First-principles data

Within DFT-HSE06, the complex formed by a silicon atom occupying a gallium lattice site and an indium atom occupying a gallium lattice site in GaAs (remark: shallow levels aren't counted) is found to have a sole stable charge state q of 1 e.
Within r2SCAN shifted to the HSE06 gap, NaAuP2 (C2/c, #15) is found to have a calculated absorption onset relative to the band gap of 0.72 eV, a direct absorption onset at α = 10 μm⁻¹ of 2.20 eV, an optical absorption coefficient for vertical transitions at a wavelength of 589 nm of 7.1 per μm and a η_max of an ideal 0.5 μm thick solar cell (direct transitions only) of 10.0 %.
Within r2SCAN with spin–orbit coupling, p-type transport in BaMo3O10 (P2_1/c, #14) (remark: The holes are so heavy that they may hop rather than move in bands, which the calculation assumes) is found to have a thermopower at 900 K for a doping level of 1e+18 cm⁻³ of 850 μV K⁻¹, a thermopower at 900 K for a doping level of 1e+19 cm⁻³ of 651 μV K⁻¹, a thermopower at 900 K for a doping level of 1e+20 cm⁻³ of 453 μV K⁻¹ and a thermopower at 900 K for a doping level of 1e+21 cm⁻³ of 256 μV K⁻¹.
the single-layer Bi2Te3/Sb(0001) interface was studied in r2SCAN+rVV10, where its rigid work of separation equals 0.406 J/m^2, its equilibrium interlayer distance d_eq equals 2.56 angstrom, its contact work function equals 4.39 eV and its change in E_vac after adding the 2D layer equals -0.0129 eV.
Within DFT-r2SCAN, MoN2 (P63/mmc) is found to have a r.m.s. amplitude of thermal vibration of Mo along the c-axis at T = 298 K of 0.035 angstrom, a root mean square atomic displacement (Mo, ⊥ c, 298 K) of 0.039 angstrom, a r.m.s. amplitude of thermal vibration of N along the c-axis at T = 298 K of 0.046 angstrom and a root mean square atomic displacement (N, ⊥ c, 298 K) of 0.056 angstrom.
Within PET-OMAD-S (machine-learned potential), Sc2ZrIn (P4/mmm, #123) (+2% biaxial strain in the (001) plane, other dimensions held) (remark: doubtful: it relaxed to a cell whose proportions differ from the given one's by over 8%) is found to have a frequency of the lowest Γ-point optical mode (negative values denote imaginary frequencies) of 90.36 1/cm.
Within r2SCAN+rVV10, Sr2Pd4SnBi3 (P-4m2, #115) is found to have a mean Bader basin volume V_Bader of Sr of 20.3 Å3, a mean Bader basin volume V_Bader of Pd of 23.6 Å3, a mean Bader basin volume V_Bader of Sn of 25.4 Å3 and a mean Bader basin volume V_Bader of Bi of 28.3 Å3.
Within r2SCAN+rVV10, YCuMnTe3 (Cmcm) (at 300 K) is found to have a lattice thermal conductivity κ_L of an individual 100 nm crystallite along the a axis of 2.2 W m-1 K-1, a lattice contribution to the thermal conductivity along b within one grain of size 100 nm of 0.31 W m-1 K-1 and a phonon thermal conductivity in the c direction inside one 100 nm grain of 1.2 W m-1 K-1.
an ordered Hg0.25Zn0.75Te(110) slab (Pmn2_1, #31) (terminated by HgTe over ZnTe, from the bulk band edges) was studied in DFT-HSE06, where its surface electron affinity equals 3.8 eV.
Within r2SCAN shifted to the HSE06 gap, Na3PaO4 (Fmmm, #69) is found to have a long-wavelength refractive index of 1.77, an optical permittivity ε_opt of 3.15, a refractive index at 589 nm of 1.80, an optical birefringence (λ → ∞) of 0.112, a birefringence at a wavelength of 589 nm of 0.116 and an Abbe value of 43.
Within DFT-r2SCAN, Y4C3 (I-43d) (at 300 K) is found to have a cutoff frequency for 50% of the phonon heat transport in 100 nm grains of 115 1/cm and a cutoff frequency for 90% of the phonon heat transport in 100 nm grains of 219 1/cm.
CuPd2F11 (Ibam) was studied in DFT-HSE06, where its magnitude of the largest Cu magnetic moment within atomic spheres equals 0.78 μ_B, its magnitude of the largest Pd magnetic moment within atomic spheres equals 0.16 μ_B and its magnitude of the largest F magnetic moment within atomic spheres equals 0.12 μ_B.
Within DFT-r2SCAN, Pd8In2Bi (P4/mmm, #123) is found to have an EFG tensor eigenvalue V_zz for In of -0.73 ×10²¹ V/m², an EFG asymmetry parameter η at the In site of 0.00, an absolute value of the nuclear quadrupole coupling constant of indium of 13.6 MHz, a highest zero-field quadrupole resonance frequency of the In nuclei of 2.27 MHz, an EFG tensor eigenvalue V_zz for Bi of -26.3 ×10²¹ V/m² and an EFG asymmetry parameter η at the Bi site of 0.00.
Within r2SCAN+U, a Ba4Y2Fe2O11(110) slab (Pmc2_1, #26) (terminated by O over 2 O, from the bulk band edges) is found to have a surface ionisation energy of 4.6 eV.
Within DFT-r2SCAN, Y2ScRu5B2 (P4/mbm, #127) is found to have an ε_2 at 0.5 eV excluding the intraband (Drude) term of 133, an ε_2 at 0.75 eV excluding the intraband (Drude) term of 66, an ε_2 at 1 eV excluding the intraband (Drude) term of 35, an ε_2 at 1.25 eV excluding the intraband (Drude) term of 22, an ε_2 at 1.5 eV excluding the intraband (Drude) term of 18 and an ε_2 at 2 eV excluding the intraband (Drude) term of 11.
A nitrogen atom occupying a carbon lattice site in 8H-SiC (P6_3mc, #186) (site 2b at 1/3 2/3 0.84, in the growth that favours it most) was studied in r2SCAN with HSE06 band edges (remark: further charges may be stable), where its E_form (E_F at midgap) equals 0.02 eV.